With PBE, we obtain for AgAu (P6₃/mmc) a unit cell volume of 71.47 Å³, a number of formula units Z of 2 and a volume per atom of 17.87 Å³. With PBE, we obtain for ordered Na₀.₅Li₀.₅C (Imm2) a unit cell volume of 124.2 Å³ and a number of atoms in the cell of 8. With r²SCAN, we obtain for LaBiCu₂O₂Te₂ (P4mm) a unit cell volume (8 atoms) of 160.4 Å³. With r²SCAN, we obtain for Hf₂Sn (Fmmm) a unit cell volume of 260.0 Å³ and a number of formula units Z of 4. Calculations on AgAlTeSe (I212121) with PET-MAD-S 1.6+D3(BJ) (machine-learned potential) yield a unit cell volume of 432.6 Å³ and a number of formula units Z of 4. Calculations on TaPt₂Cu (I4/mmm) with r²SCAN yield a unit cell volume of 118.2 Å³, a number of atoms in the cell of 8 and a volume per atom of 14.77 Å³. Calculations on Ba₂Bi₂O₅ (P2₁/c) with PBE yield a unit cell volume (18 atoms) of 355.2 Å³ and a volume per atom of 19.73 Å³. Calculations on VWCO (R3m) with PBE yield a unit cell volume (hexagonal axes, Z = 3) of 127.7 Å³ and a volume per atom of 10.64 Å³.